Crystal & Space group & Case & Method & Result \\
\hline
HgCd3Te4 & #6 & +1.5% uniaxial deformation along [010] & GGA-PBE & E(ε) − E(0) 0.864 meV atom⁻¹; uniaxial stress σ (positive in tension) 0.541 GPa \\
LiF & #225 & +3% strain along the [001] axis, no transverse cell relaxation & GGA-PBEsol & E(ε) − E(0) 1.809 meV atom⁻¹; uniaxial stress σ (positive in tension) 3.302 GPa \\
Pt2HfSSe5 & - & 2D form, uniaxial Δa/a0 = +2%, with a the shortest lattice vector & GGA-PBE & E(ε) − E(0) 3.246 meV atom⁻¹; σ2D (uniaxial, tensile positive) 1.419 N/m \\
rutile RuO2 & - & +1% strain along the [110] axis, no transverse cell relaxation & PET-OMat-S (machine-learned potential) & E(ε) − E(0) 1.478 meV atom⁻¹; uniaxial stress σ (positive in tension) 4.460 GPa \\
WNbCN & #51 & (001) biaxial strain, ε = -3% & PET-OMAD-S (machine-learned potential) & E(ε) − E(0) 36.19 meV atom⁻¹; average in-plane stress (tensile positive) -18.77 GPa \\
B11 AgZr & - & +1.2% uniaxial deformation along [110] & MEAM (force field) & E(ε) − E(0) 1.159 meV atom⁻¹; uniaxial stress σ (positive in tension) 1.541 GPa \\
beta-cristobalite SiO2 & #122 & (110) biaxial strain, ε = -3% & r²SCAN & E(ε) − E(0) 8.646 meV atom⁻¹; average in-plane stress (tensile positive) -2.783 GPa \\
Zn2Cd3MgS6 & #156 & (0001) biaxial strain, ε = -1% & PET-OMat-S+D3(BJ) (machine-learned potential) & E(ε) − E(0) 1.514 meV atom⁻¹; average in-plane stress (tensile positive) -1.066 GPa \\